Calculated properties

## rhombohedral Sr3BiO6 [R-3, rhombohedral], ε = +1% along [0001], all other strain components zero
r²SCAN results
remark: doubtful: the average over energy may be far from the value at the Fermi level itself, and can even change the other way
average DOS within approximately ±0.2 eV of the Fermi level: 1.183 states/eV per atom

## tetragonal Mg8Al [I4/mmm, tetragonal]
r²SCAN results
density of states at the Fermi level: 0.36 per eV per atom